Simulation summary

r2SCAN meta-GGA predicts that monoclinic Li$_{3}$O$_{6}$Tc$_{2}$ (space group C2/m) has a unit cell volume (Z = 2) of 211.9 Å³.
r2SCAN meta-GGA gives orthorhombic AlNiRhY$_{2}$ (space group Imm2) a conventional cell volume (10 atoms) of 193.9 Å³.
SevenNet-0 (machine-learned potential) gives monoclinic Br$_{2}$H$_{4}$O$_{2}$V (space group C2/m) (remark: not the ground state; doubtful: it relaxed to a cell whose proportions differ from the given one's by over 8%) a cell volume of 285.8 Å³ and a number of atoms in the cell of 18.
DFT (PBEsol) predicts that orthorhombic InN$_{3}$W (space group Pmc2$_{1}$) has a volume of the unit cell (10 atoms) of 123.2 Å³ and a volume per atom of 12.32 Å³.
revTPSS predicts that orthorhombic B$_{2}$LaRu$_{2}$ (space group Fddd) has a unit-cell volume (40 atoms) of 595.6 Å³.
vdW-DF3-opt1 predicts that SnPbGeBr6 (space group P312) has a unit-cell volume (9 atoms) of 290.2 Å³.
CAM-B3LYP gives Ba3Mg2CdO6 (space group C2) a cell volume (24 atoms) of 427.8 Å³.
r2SCAN meta-GGA predicts that BaTa2Se4 (space group Imm2) has a cell volume (14 atoms) of 352.8 Å³.
optB88-vdW gives tetragonal Ni$_{6}$S$_{2}$Sb (space group I4mm) a volume of the unit cell of 244.1 Å³, a number of atoms in the cell of 18 and a volume per atom of 13.56 Å³.
MACE-MPA-0 (machine-learned potential) predicts that tetragonal Cu$_{5}$NiSb$_{2}$ (space group I4/mmm) has a unit cell volume of 231.5 Å³ and a number of formula units Z of 2.
EAM (force field) gives hexagonal Ag$_{5}$Al (space group P-62m) a cell volume V of 102.6 Å³, a number of formula units Z of 1 and a volume per atom of 17.09 Å³.
HSE06 hybrid DFT predicts that monoclinic AlAsB$_{3}$Sb$_{3}$ (space group Pm) has a unit cell volume of 153.9 Å³ and a number of atoms in the cell of 8.
DFT (PBEsol) predicts that beta-uranium disilicide has a unit cell volume (Z = 1) of 52.01 Å³.
r2SCAN meta-GGA gives monoclinic Eu$_{3}$Ga$_{2}$ (space group C2/c) a unit-cell volume (20 atoms) of 569.4 Å³ and a volume per atom of 28.47 Å³.
HSE06 hybrid DFT gives orthorhombic CoCu (space group Pmma) (remark: doubtful) a unit-cell volume of 48.84 Å³ and a number of formula units Z of 2.
MACE-MPA-0 (machine-learned potential) gives TiSiN2O (space group P21) a unit cell volume (Z = 2) of 144.5 Å³.
MS-PBEl gives tetragonal silicon(IV) sulfide (space group I-42d) a unit cell volume (12 atoms) of 282.3 Å³.
SevenNet-l3i5 (machine-learned potential) gives tetragonal AuNiTaTi (space group P4mm) a cell volume V (4 atoms) of 64.01 Å³ and a volume per atom of 16.00 Å³.
PET-OMat-S (machine-learned potential) predicts that trigonal CoFePt (space group P3m1) has a unit cell volume (Z = 1) of 39.26 Å³ and a volume per atom of 13.09 Å³.
DFT (PBEsol) gives Ba3SrIn4P4 (space group I4mm) a conventional cell volume of 736.4 Å³ and a number of formula units Z of 2.
DFT (PBE) gives cubic IrPd$_{3}$ (space group Pm-3m) a conventional cell volume of 59.94 Å³, a number of formula units Z of 1 and a volume per atom of 14.98 Å³.
r2SCAN meta-GGA predicts that rhombohedral In$_{2}$NP (space group R3m) has a cell volume V (hexagonal axes, Z = 3) of 244.8 Å³ and a volume per atom of 20.40 Å³.
optB88-vdW gives cubic NbRu$_{2}$Zr (space group Fm-3m) a cell volume of 269.0 Å³ and a number of formula units Z of 4.
PET-OMAD-S (machine-learned potential) predicts that trigonal PdTe$_{2}$ (palladium ditelluride) (space group P-3m1) has a cell volume (Z = 1) of 71.25 Å³.
r²SCAN+rVV10 predicts that rhombohedral AgHgNi$_{2}$Sc$_{4}$ (space group R-3m) has a conventional cell volume (hexagonal axes) of 431.6 Å³ and a number of formula units Z of 3.
r2SCAN meta-GGA predicts that orthorhombic HfPt$_{3}$Zn$_{3}$Zr$_{2}$ (space group Amm2) has a conventional cell volume (Z = 2) of 310.9 Å³ and a volume per atom of 17.27 Å³.
r2SCAN meta-GGA predicts that W3CrB2 (space group Fmm2) has a unit-cell volume (Z = 4) of 281.0 Å³.
HSE06 hybrid DFT predicts that orthorhombic AlPt (space group Pmma) has a unit-cell volume of 57.53 Å³ and a number of formula units Z of 2.
MACE-MPA-0 (machine-learned potential) predicts that cubic Co$_{2}$Pt (space group Fd-3m) has a volume of the unit cell (Z = 8) of 300.1 Å³.
r²SCAN+rVV10 gives hexagonal LiSbSr (space group P-6m2) a cell volume V of 85.35 Å³ and a number of atoms in the cell of 3.
DFT (PBEsol) gives CaBi2Pb (space group P4/mmm) a unit cell volume (4 atoms) of 118.0 Å³.
AM05 predicts that Na2VBiO6 (space group R3) has a volume of the conventional unit cell (hexagonal axes) of 392.5 Å³ and a number of atoms in the cell of 30.